DFT (PBEsol) gives Cs2Hg2Br2I3Cl (Pm) a unit-cell volume of 432.5 Å³ and a number of formula units Z of 1. r2SCAN+rVV10 predicts that NaRb2TlF6 (R-3) has a cell volume (hexagonal axes) of 498.4 Å³ and a number of atoms in the cell of 30. Stillinger-Weber (force field) predicts that CdZn3Se3Te (R3m) has a conventional cell volume (hexagonal axes) of 607.5 Å³ and a number of formula units Z of 3. hybrid DFT (HSE06) predicts that Nb5W (Cmmm) has a unit cell volume of 209.2 Å³ and a number of formula units Z of 2. DFT (r2SCAN) gives Cs2TlSbI6 (C2/m) a conventional cell volume of 989.6 Å³ and a number of atoms in the cell of 20. DFT (r2SCAN) gives bcc gold a volume of the unit cell (2 atoms) of 35.10 Å³ and a volume per atom of 17.55 Å³. DFT (PBE) predicts that Si5GeP8 (Pm) has a unit cell volume (14 atoms) of 298.3 Å³. r2SCAN+D3(BJ) predicts that C6H12N2PdS4 (P-1) has a unit cell volume of 272.8 Å³ and a number of formula units Z of 1. GFN1-xTB (tight binding) predicts that AlInP2 (P-4m2) has a unit cell volume of 95.00 Å³ and a number of formula units Z of 1. DFT (r2SCAN) predicts that GaAl3PAs3 (Cm) has a unit-cell volume of 355.8 Å³ and a number of formula units Z of 2. r2SCAN+rVV10 predicts that KAuThSe3 (Cmcm) has a cell volume (24 atoms) of 665.8 Å³. r2SCAN+rVV10 gives Ag2MgTe2 (P-3m1) a unit-cell volume of 124.0 Å³, a number of formula units Z of 1 and a volume per atom of 24.81 Å³.